DFT results

DFT-PBEsol run on FePd5Au2 (I4/mmm) finished: electronic density of states near the Fermi level (within about 0.4 eV) = 1.059 states/eV per atom, max. atomic spin moment m_s = 3.371 μ_B
optB86b-vdW run on Ni5S5O3 (#8) finished: electronic density of states near the Fermi level (within about 0.4 eV) = 0.632 states/eV per atom
DFT-PBEsol run on FeCo7Pd4 (P3m1), Zn substituting for Co (site 1 of 7), 3.57% Zn finished: electronic density of states near the Fermi level (within about 0.4 eV) = 1.085 states/eV per atom, spin polarisation near the Fermi level = -55.92 %, cell spin magnetic moment = 61.03 μ_B, max. atomic spin moment m_s = 2.501 μ_B
DFT-PBEsol run on Ag2GeTe3 (#8), Ag_Ge⁰ defect, periodic cell with 30 atoms finished: electronic density of states near the Fermi level (within about 0.4 eV) = 0.389 states/eV per atom
DFT-r2SCAN run on ZrTi3N4 (#65), O_N defect (next to 5 Ti and 1 Zr), doped with 12.5% oxygen finished: electronic density of states near the Fermi level (within about 0.4 eV) = 0.371 states/eV per atom
DFT (LDA) run on BaCaY2O8 (#8) finished: electronic density of states near the Fermi level (within about 0.4 eV) = 0.828 states/eV per atom
SOGGA run on Mg4HfZrFe2Rh8 (#139) finished: electronic density of states near the Fermi level (within about 0.4 eV) = 0.370 states/eV per atom, spin polarisation near the Fermi level = -4.77 %, max. atomic spin moment m_s = 3.211 μ_B
DFT-r2SCAN run on HfNi3Ge2 (#194), Ge_Ni⁰ defect (11-fold site), periodic cell with 36 atoms finished: electronic density of states near the Fermi level (within about 0.4 eV) = 0.475 states/eV per atom
DFT (LDA) run on MgCdCo2Ni2In2 (#115), periodic 1/1 multilayer finished: electronic density of states near the Fermi level (within about 0.4 eV) = 0.646 states/eV per atom, max. atomic spin moment m_s = 0.000 μ_B
SOGGA run on Fe2Pt3Pd7 (#12) finished: electronic density of states near the Fermi level (within about 0.4 eV) = 1.073 states/eV per atom, spin polarisation near the Fermi level = -23.96 %, max. atomic spin moment m_s = 3.281 μ_B
DFT-r2SCAN run on TiCoNi2 (#123), Fe_Ni defect, site fraction 1/16 finished: electronic density of states near the Fermi level (within about 0.4 eV) = 0.437 states/eV per atom, spin polarisation near the Fermi level = -79.19 %, cell spin magnetic moment = 8.661 μ_B, max. atomic spin moment m_s = 2.435 μ_B
SG4 run on metallic silver (#229) finished: electronic density of states near the Fermi level (within about 0.4 eV) = 0.276 states/eV per atom
DFT-PBEsol run on Fe6Ga2N (#123), O_N defect, site fraction 1/4 finished: electronic density of states near the Fermi level (within about 0.4 eV) = 0.929 states/eV per atom, spin polarisation near the Fermi level = -26.59 %, cell spin magnetic moment = 39.8 μ_B, max. atomic spin moment m_s = 2.230 μ_B
HISS run on HfRuPtSi2 (I-4m2), Co substituting for Pt, 1 in 5 finished: electronic density of states near the Fermi level (within about 0.4 eV) = 0.261 states/eV per atom
DFT-HSE06 run on AgMnTiS4 (#74), biaxially strained by +3% in the (001) plane finished: electronic density of states near the Fermi level (within about 0.4 eV) = 0.207 states/eV per atom, max. atomic spin moment m_s = 4.053 μ_B
DFT-r2SCAN run on molybdenum hemicarbide (#162) finished: electronic density of states near the Fermi level (within about 0.4 eV) = 0.620 states/eV per atom